Computed values

Task: estimate the r²SCAN+rVV10 with HSE06 band edges result for the SnSe₂ (0001)/NdNbO₄ (221̄) heterojunction (remark: 4f levels left out).
Answer: barrier height for holes going from SnSe₂ to NdNbO₄ 1.23 eV and barrier height for electrons going from NdNbO₄ to SnSe₂ -2.69 eV

Q: What does r²SCAN+rVV10 with HSE06 band edges give for P63mc GaN(10-10) on P42/mnm SnO2(110)?
A: The barrier height for holes going from GaN to SnO₂ is 1.62 eV and the barrier height for electrons going from SnO₂ to GaN is 1.97 eV.

Q: What does r²SCAN+rVV10 with HSE06 band edges give for the SiO₂ (101) [P4₁2₁2]/AlAsO₄ (0001) heterojunction?
A: The barrier height for holes going from SiO₂ to AlAsO₄ is 0.90 eV and the barrier height for electrons going from AlAsO₄ to SiO₂ is 2.23 eV.

Task: estimate the r²SCAN+rVV10 with HSE06 band edges result for the NaBr (110)/K₂PdCl₄ (201) heterojunction.
Answer: barrier height for holes going from NaBr to K₂PdCl₄ -0.0216 eV and barrier height for electrons going from K₂PdCl₄ to NaBr 2.27 eV

Task: estimate the r²SCAN+rVV10 with HSE06 band edges result for Fm-3m TmN(100) on P42/mnm MgTa2O6(100) (remark: 4f levels left out).
Answer: barrier height for holes going from TmN to MgTa₂O₆ 4.36 eV and barrier height for electrons going from MgTa₂O₆ to TmN 0.851 eV

Q: What does r²SCAN+rVV10 with HSE06 band edges give for the CuAlSe₂ (101)/HfSe₂ (0001) heterojunction?
A: The barrier height for holes going from CuAlSe₂ to HfSe₂ is -0.149 eV and the barrier height for electrons going from HfSe₂ to CuAlSe₂ is 1.16 eV.

Q: What does r²SCAN+rVV10 with HSE06 band edges give for the K₂Se (111)/CdTe (110) heterojunction?
A: The barrier height for holes going from K₂Se to CdTe is 1.05 eV and the barrier height for electrons going from CdTe to K₂Se is 2.72 eV.

Task: estimate the r²SCAN+rVV10 with HSE06 band edges result for Ia-3 Mg3P2(100) on I-42d AgGaSe2(101).
Answer: barrier height for holes going from Mg₃P₂ to AgGaSe₂ -0.24 eV and barrier height for electrons going from AgGaSe₂ to Mg₃P₂ 0.60 eV

Task: estimate the r²SCAN+rVV10 with HSE06 band edges result for the CsICl₂ (112̄0)/Ge₄As₂Te₇ (0001) heterojunction.
Answer: barrier height for holes going from CsICl₂ to Ge₄As₂Te₇ -2.11 eV and barrier height for electrons going from Ge₄As₂Te₇ to CsICl₂ 0.931 eV

Task: estimate the r²SCAN+rVV10 with HSE06 band edges result for the TlAlF₄ (001)/RbAlF₄ (001) heterojunction.
Answer: barrier height for holes going from TlAlF₄ to RbAlF₄ 2.12 eV and barrier height for electrons going from RbAlF₄ to TlAlF₄ -2.27 eV

Task: estimate the r²SCAN+rVV10 with HSE06 band edges result for the trigonal GeO₂ (101̄0)/Ta₃N₅ (001) heterojunction, lattice match 2.
Answer: barrier height for holes going from GeO₂ to Ta₃N₅ -2.49 eV and barrier height for electrons going from Ta₃N₅ to GeO₂ 0.710 eV

Task: estimate the hybrid DFT (HSE06) result for I-42d MgGeAs2(100) on I-42d CdGeAs2(100), fit 2 (remark: not checked against measurements).
Answer: barrier height for holes going from MgGeAs₂ to CdGeAs₂ -0.40 eV and barrier height for electrons going from CdGeAs₂ to MgGeAs₂ 0.67 eV